1. MgZr2 (space group C2/m): EAM (force field) volume of the conventional unit cell 134.9 Å³, number of atoms in the cell 6
2. KTlInTaSe4 (space group #23): DFT-LDA volume of the conventional unit cell 458.0 Å³, number of atoms in the cell 16
3. ordered Ga0.875Al0.125N (space group #8): GFN1-xTB (tight binding) volume of the conventional unit cell 412.1 Å³, number of atoms in the cell 32, volume per atom 12.88 Å³
4. nickel disilicide (space group #225): vdW-DF-cx volume of the conventional unit cell (12 atoms) 161.0 Å³
5. YInSe3 (space group Cm): rev-vdW-DF2 volume of the conventional unit cell (10 atoms) 288.1 Å³
6. orthorhombic ruthenium sesquisilicide: PET-MAD (a learned potential that was trained on r²SCAN), at its own relaxed structure and not DFT's volume of the conventional unit cell (Z = 8) 550.0 Å³
7. indium(III) antimonide (space group #53): SevenNet-0 (machine-learned potential) volume of the conventional unit cell (Z = 8) 465.3 Å³
8. NbWCO (space group Pmma): r²SCAN volume of the conventional unit cell 88.73 Å³, number of atoms in the cell 8, volume per atom 11.09 Å³
9. θ-Al2O3 (space group C2/m): GGA-PBE volume of the conventional unit cell (20 atoms) 192.3 Å³
10. barium zinc oxysulfide (space group #63): HSE volume of the conventional unit cell 313.4 Å³, number of atoms in the cell 16
11. Y4RhBi (space group #11): r²SCAN volume of the conventional unit cell 338.9 Å³, number of formula units Z 2
12. orthorhombic barium titanium oxide: GGA-PBEsol volume of the conventional unit cell (Z = 2) 128.5 Å³